Calculated properties

DFT (r2SCAN) predicts that Ca8Rh3Ag2 (Cmmm) has a bare Drude plasma energy of 2.15 eV, a minimum unscreened plasma energy over polarizations of 2.03 eV, a first (lowest) plasmon energy of 8.89 eV, a −ε′/ε″ (633 nm) of 0.71, an opaque-surface solar absorptance α_sol of 38 % and a visible light transmittance of a 10 nm film of 41 %. r2SCAN+rVV10 with HSE06 band edges gives orthorhombic KAs(001)/tetragonal lutetium orthovanadate (100) a valence-band offset (KAs minus LuVO4) of 3.80 eV and a conduction-band offset (KAs minus LuVO4) of 0.722 eV.